DFT results

A15 W; PET-OMAD-S (machine-learned potential); unit cell volume: 127.5 Å³; number of atoms in the cell: 8; volume per atom: 15.94 Å³
Y$_{2}$S$_{2}$Se (#44); MACE-MPA-0+D3(BJ) (machine-learned potential); unit cell volume (10 atoms): 260.9 Å³
layered Li$_{2}$MnO$_{3}$ (#12); PET-OMat-S (machine-learned potential); unit cell volume: 206.3 Å³; number of atoms in the cell: 24; volume per atom: 8.595 Å³
HfSn$_{2}$O$_{4}$ (#135); r²SCAN; unit cell volume (28 atoms): 481.9 Å³
HfTa$_{2}$V$_{3}$C$_{3}$ (#156); r²SCAN; unit cell volume (9 atoms): 114.2 Å³
In$_{3}$AlGa$_{2}$As$_{6}$ (#157); DFT-LDA; unit cell volume: 296.6 Å³; number of atoms in the cell: 12
Rb$_{2}$UAs$_{2}$Se$_{6}$ (#12); r²SCAN+rVV10; unit cell volume: 720.3 Å³; number of formula units Z: 2
AlTe (#160); PET-OMat-S+D3(BJ) (machine-learned potential); unit cell volume (hexagonal axes, Z = 6): 364.1 Å³; volume per atom: 30.34 Å³
Hf$_{2}$VCN$_{2}$ (#156); GGA-PBEsol; unit cell volume: 64.05 Å³; number of atoms in the cell: 6
TlGaSe$_{2}$ (#140); GGA-PBEsol; unit cell volume (Z = 4): 404.2 Å³
Ba$_{2}$Hf$_{3}$O$_{8}$ (#119); r²SCANh; unit cell volume: 743.1 Å³; number of atoms in the cell: 52; volume per atom: 14.29 Å³
CsCaBiF$_{6}$ (#74); r²SCAN; unit cell volume (Z = 4): 829.1 Å³
CaScSb (I4/mmm); r²SCAN+rVV10; unit cell volume (Z = 4): 328.1 Å³; volume per atom: 27.34 Å³
Au$_{5}$Ga$_{2}$Bi$_{2}$ (#2); r²SCAN; unit cell volume (Z = 1): 209.5 Å³
Pd$_{7}$Ag$_{4}$ (#12); r²SCAN; unit cell volume (22 atoms): 346.0 Å³
Sc$_{2}$Li$_{2}$Sn (#127); GGA-PBE; unit cell volume: 202.0 Å³; number of atoms in the cell: 10
K2ThI2Br4 (I4/mmm); r²SCAN+rVV10; unit cell volume: 707.0 Å³; number of atoms in the cell: 18
BaTi$_{2}$SnS$_{6}$ (#123); GGA-PBEsol; unit cell volume: 210.0 Å³; number of atoms in the cell: 10
MgYNi$_{4}$ (#216); r²SCAN; unit cell volume (24 atoms): 334.4 Å³
WRh$_{4}$Al$_{3}$ (#123); HSE; unit cell volume: 107.0 Å³; number of atoms in the cell: 8; volume per atom: 13.37 Å³
Zr2Ti2BiSb (I4mm); HSE; unit cell volume (12 atoms): 250.7 Å³
double perovskite Cs$_{2}$NaInF$_{6}$; r²SCAN; unit cell volume (40 atoms): 701.2 Å³; volume per atom: 17.53 Å³
MgNbAl$_{4}$ (#216); HSE; unit cell volume: 399.9 Å³; number of formula units Z: 4
Hf$_{2}$N$_{2}$S (#194); r²SCAN; unit cell volume (Z = 2): 141.8 Å³
Ni$_{4}$SnSb$_{12}$ (#204); r²SCAN+rVV10; unit cell volume (Z = 2): 782.7 Å³
B3 AlAs; r²SCAN; unit cell volume (Z = 4): 182.9 Å³
Cr$_{3}$IrN (#221); r²SCAN; unit cell volume: 58.45 Å³; number of atoms in the cell: 5
BiSb (Fm-3m); MS2; unit cell volume (Z = 4): 247.3 Å³
ScAu$_{2}$O$_{4}$ (#88); r²SCAN; unit cell volume (28 atoms): 333.0 Å³
K2InGaH4 (Amm2); DFT-LDA; unit cell volume: 287.2 Å³; number of formula units Z: 2
LaRh$_{2}$In$_{3}$ (#191); r²SCAN+SOC; unit cell volume (6 atoms): 129.8 Å³; volume per atom: 21.64 Å³
Li$_{3}$Sr$_{2}$YbBiSb$_{2}$ (#38); r²SCAN+rVV10; unit cell volume (18 atoms): 486.9 Å³